DFT results

compound	symmetry	system	method	result
NiSe2O5	C2/c	neutral O-site vacancy (V_O) (site 1 of 3), 32-atom supercell	HSE	average outward displacement of the defect's nearest neighbors -0.325 Å; maximum host-atom displacement Δr_max 0.337 Å
GaMg2Ba	Cmcm	-	r²SCAN	optical reflectivity R at 450 nm 61 %; optical reflectivity R at 550 nm 56 %; optical reflectivity R at 633 nm 56 %; optical reflectivity R at 650 nm 57 %
LaHBr2	P6_3/mmc	300 K	r2SCAN+rVV10	frequency at 50% cumulative lattice thermal conductivity 45 cm⁻¹; frequency at 90% cumulative lattice thermal conductivity 105 cm⁻¹
Al5Ni2Mn	I4/mmm	-	r²SCAN	absorption cross section per unit volume of a small sphere in water from 400 to 700 nm 13 μm²/μm³; absorption cross section per unit volume of a small sphere in water from 700 to 1350 nm 4.5 μm²/μm³